Simulation summary

* CaLaPd4Ge2 [#187]: r²SCAN Ca 3d PDOS at EF (states/eV/Ca atom) 0.24, La 5d PDOS at EF (states/eV/La atom) 0.75, La 4f PDOS at EF (states/eV/La atom) 0.087, Pd 4d PDOS at EF (states/eV/Pd atom) 0.28, Ge 4s PDOS at EF (states/eV/Ge atom) 0.037, Ge 4p PDOS at EF (states/eV/Ge atom) 0.74
* Ba2CuZn6Ga [#166]: r²SCAN Ba 5d PDOS at EF (states/eV/Ba atom) 0.82, Cu 3d PDOS at EF (states/eV/Cu atom) 0.081, Zn 3d PDOS at EF (states/eV/Zn atom) 0.009, Ga 4s PDOS at EF (states/eV/Ga atom) 0.015, Ga 4p PDOS at EF (states/eV/Ga atom) 0.56
* GdCo9Si2 [#141]: r²SCAN Gd 5d PDOS at EF (states/eV/Gd atom) 0.49, Gd 4f PDOS at EF (states/eV/Gd atom) 0.022, Co 3d PDOS at EF (states/eV/Co atom) 0.70, Si 3p PDOS at EF (states/eV/Si atom) 0.38
* Yb3Sn5 [#63]: r²SCAN Yb 5d PDOS at EF (states/eV/Yb atom) 0.33, Yb 4f PDOS at EF (states/eV/Yb atom) 0.56, Sn 5s PDOS at EF (states/eV/Sn atom) 0.031, Sn 5p PDOS at EF (states/eV/Sn atom) 0.27